DFT results

DFT-r2SCAN run on Mn1 Ni1 Pd2 (I4/mmm, No. 139) finished: largest magnetic moment from the spin density integrated over an atomic sphere = 4.07 μB
CHGNet 0.3.0 (machine-learned potential) run on B2 Ca1 S6 Y1 (R-3, No. 148), pressurized to 2 GPa (remark: doubtful: it relaxed to a cell whose proportions differ from the given one's by over 8%) finished: mean atomic volume = 21 A^3/atom
DFT-r2SCAN run on WP (P42mc), (001) surface finished: surface energy = 2.1 J/m2
r²SCAN+rVV10 with HSE06 band edges run on CuAu-I ordered InGaAs2 (P-4m2, No. 115), Sn-on-In substitution (Sn_In) finished: trap level Et − Ev (0/+) = 0.70 eV, trap depth Ec − Et (0/+) = 0.00 eV
r²SCAN+rVV10 run on Gd2 Rb2 S1 Te3 (P3m1, No. 156) finished: hull distance = 30 meV/atom, atomisation energy per atom = 4.33 eV per atom, calculated density = 5.39 g/cm^3, E_form (SOC) = -1.725 eV per atom
r²SCAN+rVV10 run on N2 Sn1 Sr1 (R-3m, No. 166) finished: calculated density = 6.79 g/cm^3, energy above the convex hull of competing phases = 62 meV/atom, atomisation energy per atom = 4.24 eV per atom
B3LYP run on Ge3 Se4 Sn1 (R3, No. 146) finished: mean atomic volume = 30 A^3/atom
r²SCAN+rVV10 run on Br4 Cu1 K2 Tl1 (Cmcm, No. 63) finished: Vzz(K) = 1.09 ×10²¹ V/m², electric field gradient asymmetry η at the potassium nucleus = 0.79, absolute value of the nuclear quadrupole coupling constant of potassium = 1.59 MHz, highest K NQR frequency = 0.872 MHz, Vzz(Tl) = -2.75 ×10²¹ V/m², electric field gradient asymmetry η at the thallium nucleus = 0.79
DFT-r2SCAN run on Mg3MoN4 (C2/m) finished: electron Fröhlich coupling constant = 1.85, binding energy of the electron polaron = 153 meV, polaronic electron mass = 2.5 m0, αh = 1.39, hole polaron binding energy = 114 meV, polaron-renormalised hole mass = 1.3 m0
r²SCAN with HSE06 band edges run on MgGaF5 (C2221), Ga on Mg's site finished: PL band width W(300 K) for hole capture by the -1 state = 0.83 eV
r²SCAN+rVV10 run on Ag1 Al5 Po8 (C2, No. 5) finished: 4d orbital population per Ag atom (occupied states) = 9.9, Ag 4d-band center vs. VBM (occupied states) = -3.80 eV, 3p orbital population per Al atom (occupied states) = 1.8, Al 3p-band center vs. VBM (occupied states) = -4.43 eV, 6p orbital population per Po atom (occupied states) = 4.3, Po 6p-band center vs. VBM (occupied states) = -2.66 eV
r²SCAN+rVV10 with HSE06 band edges run on F-43m InP(100) with a Fm-3m SrO(100) overlayer finished: valence band discontinuity ΔEv (positive if higher in SrO) = -2.11 eV, conduction band discontinuity ΔEc (positive if higher in SrO) = 1.28 eV
DFT-r2SCAN run on Hf1 O1 Ti1 (Cmmm, No. 65) finished: energy above the convex hull of competing phases = 144 meV/atom, total density of states (TDOS) at EF = 0.54 per eV per atom
DFT-HSE06 run on RbNa(O2)2 (P-1) finished: maximum absolute local magnetic moment on O (atomic-sphere integration) = 0.32 μB
Boltzmann equation in r²SCAN run on 4H-GaN, temperature: 300 finished: mean phonon thermal conductivity at 300 K calculated with the r2SCAN functional = 177.1 W/(m·K), lattice thermal conductivity along the least conductive direction at 300 K (BTE, r2SCAN) = 162.71 W/(m·K), lattice thermal conductivity anisotropy ratio κ_max/κ_min at 300 K (BTE, r2SCAN) = 1.13, mean relative spectral width of the phonon modes at 300 K from Boltzmann transport theory at the r²SCAN level = 0.20 %, off-diagonal fraction κOD/κL at 300 K (BTE, r2SCAN) = 0.00 % [experiment: GaN (wurtzite, P63mc): thermal conductivity = 2 W/(cm K)]
r²SCAN with spin–orbit coupling run on H1 I1 O1 Pb1 (Pnma, No. 62), mobile holes (h⁺) finished: maximum power factor per unit relaxation time (PF/τ) at 300 K = 7.7 ×10¹⁰ W/(m K² s), maximum power factor per unit relaxation time (PF/τ) at 600 K = 20 ×10¹⁰ W/(m K² s), maximum power factor per unit relaxation time (PF/τ) at 900 K = 29 ×10¹⁰ W/(m K² s)
DFT-r2SCAN run on As4 Cu2 Si1 Sn1 (I-4, No. 82) finished: 3d orbital population per Cu atom (occupied states) = 9.7, occupied Cu 3d band centre relative to EF = -2.98 eV, 5s orbital population per Sn atom (occupied states) = 1.4, occupied Sn 5s band centre relative to EF = -7.70 eV, 5p orbital population per Sn atom (occupied states) = 2.2, 3p orbital population per Si atom (occupied states) = 2.5
PBEsol+DMFT run on W4Mo (I4/m), (100) surface, 3.5 Å film finished: max. long-lived d moment (PM state) = 0.179 μB, instantaneous d-shell moment (maximum over sites) = 1.782 μB, m*/m_band = 1.056
DFT-r2SCAN run on half-Heusler ScNiSb finished: constant-volume specific heat (Cv, 298 K) = 0.309 kJ/(kg K)
DFT-PBEsol run on NiRhF6 (P312), neutral H interstitial, 24-atom cell (remark: doubtful: the moment doesn't fit the electron count, so bands are partly filled on this k-mesh) finished: density of states N(E) averaged over approximately EF ± 0.4 eV = 0.671 states/eV per atom, spin polarisation near the Fermi level = -28.64 %, total magnetic moment per cell = 7.441 μB, largest on-site spin moment = 1.688 μB
DFT-HSE06 run on 4H-Ge, (0001)-oriented surface, terminated by Ge over Ge, pattern: 2 of 2 that end so, from the bulk band edges finished: surface IP = 4.8 eV [experiment: Ge (Fd-3m): surface ionisation energy = 4.8 eV (vacuum-cleaved surface)]
DFT-r2SCAN run on Ge2 Nb2 Ti1 (P4/mbm, No. 127) finished: ε2^inter(0.5 eV) = 59, ε2^inter(0.75 eV) = 55, ε2^inter(1 eV) = 45, ε2^inter(1.25 eV) = 35, ε2^inter(1.5 eV) = 29, ε2^inter(2 eV) = 19
r²SCAN+rVV10 with HSE06 band edges run on Pnma SrHfO3(010) on Ibam Ba2ZnAs2(110) finished: valence band discontinuity ΔEv (positive if higher in SrHfO3) = -3.84 eV, conduction band discontinuity ΔEc (positive if higher in SrHfO3) = 0.785 eV
WC run on Rb2AuH (R-3m) finished: lowest zone-center optical phonon frequency (negative if imaginary) = 60.68 cm⁻¹
DFT-r2SCAN run on TiNb2C2 (C2/c), neutral Ti vacancy, Ti-rich finished: formation energy = 5.0 eV
DFT-r2SCAN run on Co1 Mg1 Zr1 (Cmcm, No. 63) finished: 4d orbital population per Zr atom (occupied states) = 3.3, occupied Zr 4d band centre relative to EF = -2.03 eV, 3d orbital population per Co atom (occupied states) = 7.9, occupied Co 3d band centre relative to EF = -1.83 eV
DFT-r2SCAN run on Ag3 Al1 In1 (P2_1/c, No. 14) finished: first-neighbor distance r(Ag–Al) = 2.80 Å, first-neighbor distance r(Ag–In) = 2.86 Å
r²SCAN with HSE06 band edges run on Bi2 O9 Sr4 (P2_1/c, No. 14), Sr on the Bi site (Sr_Bi), 2b position, fractional coordinates 0.5, 0, 0, equilibrated with the material's decomposition products (remark: further charges may be stable) finished: formation energy (charge -1, Fermi level at VBM) = 4.55 eV, formation energy (charge -2, Fermi level at VBM) = 6.50 eV, formation energy (charge -3, Fermi level at VBM) = 7.00 eV
DFT-HSE06 run on C14H16N2OPd (P-1, No. 2) finished: calculated bandgap energy = 2.9 eV
DFT-r2SCAN run on Co1 Pt3 Si4 Zr2 (P-4m2, No. 115) finished: elastic stiffness C11 = 268 GPa, elastic stiffness C12 = 124 GPa, elastic stiffness C13 = 134 GPa, elastic stiffness C33 = 348 GPa, elastic stiffness C44 = 94.4 GPa, elastic stiffness C66 = 108 GPa
r²SCAN with HSE06 band edges run on Cd1 S3 Zn2 (Cc, No. 9), N-on-S substitution (N_S), Wyckoff position 4a (0.11, 0.42, 0.37) (remark: further charges may be stable) finished: number of unpaired electrons per defect of charge +2 = 1, number of unpaired electrons per defect of charge 0 = 1, number of unpaired electrons per defect of charge -1 = 0.00
r²SCAN+U+rVV10 shifted to the HSE06 gap run on Br2 F1 Tl1 V1 (P4/mmm, No. 123) finished: calculated offset of the absorption onset above the band gap = 1.26 eV, photon energy hν at the 10 per micron onset of direct absorption = 4.86 eV, direct absorption coefficient at 589 nm = 0.00 per μm, limiting efficiency of a 0.5-micrometre-thick solar cell based on the direct absorption spectrum = 2.1 %